Computed values

We ran DFT-r2SCAN on RbBe2F5 [C2] and found that its average Rb vibrational frequency ωav is 75 cm-1, its average Be vibrational frequency ωav is 719 cm-1 and its average F vibrational frequency ωav is 313 cm-1.